{"compound": "Bi₅In₂Ca", "space_group": "I4/mmm, #139", "method": "r²SCAN+rVV10", "permittivity at 633 nm (ε1)": -23, "permittivity at 633 nm (ε2)": 21}
{"compound": "AuTaTi₂", "space_group": "Ama2, #40", "method": "vdW-DF-cx", "remark": "doubtful: it includes the strain energy of another functional's geometry", "energy of formation [eV per atom]": -0.32}
{"compound": "MnNiCa₂O₆", "space_group": "P312, #149", "method": "r²SCAN+U", "rms displacement at 298 K (Ca, c) [Å]": 0.083, "rms displacement at 298 K (Ca, perpendicular to c) [Å]": 0.075, "rms displacement at 298 K (Ni, c) [Å]": 0.062, "rms displacement at 298 K (Ni, perpendicular to c) [Å]": 0.064, "rms displacement at 298 K (Mn, c) [Å]": 0.063, "rms displacement at 298 K (Mn, perpendicular to c) [Å]": 0.066}
{"compound": "Cs4OI2", "space_group": "I4/mmm", "method": "r²SCAN+rVV10 shifted to the HSE06 gap", "computed onset above band gap [eV]": 1.45, "onset of direct absorption at 10 per μm [eV]": 5.74, "direct absorption at 589 nm [per μm]": 0.056, "efficiency of an ideal solar cell 0.5 μm thick by direct absorption [%]": 3.5}